Simulation summary

Within DFT-PBEsol, Al3ScN4 in #31 is found to have a lowest principal piezoelectric d coefficient (E ∥ polar axis) of -6.2 pC/N, a maximum thickness-shear electromechanical coupling coefficient k² of 17.7 %, a highest e31,f of a substrate-clamped film of 1.95 C/m² and a highest thin-film figure of merit for energy harvesting (e31,f²/ε) of 29.0 GPa.